DFT results

With DFT-r2SCAN, we obtain for the Ca-Cu-Ga compound CaCuGa in No. 62 a unit cell volume (Z = 4) of 232.0 Å³.
With PET-OMat-S (machine-learned potential), we obtain for SrBaSb (strontium barium antimonide) in No. 139 a unit cell volume of 487.2 Å³ and a number of formula units Z of 4.
With DFT-r2SCAN, we obtain for the Gd-Pd compound Gd$_7$Pd$_3$ in No. 186 a unit cell volume of 553.6 Å³ and a number of formula units Z of 2.
Calculations on Ba$_{20}$Ru$_{11}$IrO$_{48}$ (barium ruthenium iridium oxide) in No. 6 with DFT-r2SCAN yield a unit cell volume (Z = 1) of 1270 Å³.